Tl2HI2 (space group C2/m); r2SCAN+rVV10 shifted to the HSE06 gap; refractive index at long wavelengths 2.41; electronic permittivity 5.81; refractive index at 589 nm 2.63; birefringence at long wavelengths 0.132; birefringence at 589 nm 0.177; onset of direct absorption at 1 per μm 2.69 eV
Na3MnOS3 (space group Cmc21); r2SCAN shifted to the HSE06 gap; refractive index at long wavelengths 2.25; electronic permittivity 5.06; refractive index at 589 nm 2.68; birefringence at long wavelengths 0.295; birefringence at 589 nm 0.703; onset of direct absorption at 1 per μm 1.84 eV